Calculated properties

Task: estimate the r2SCAN meta-GGA result for orthorhombic Ba4ZnGa3 (space group Pmm2, No. 25).
Answer: density of electronic states at ε_F 0.77 per eV per atom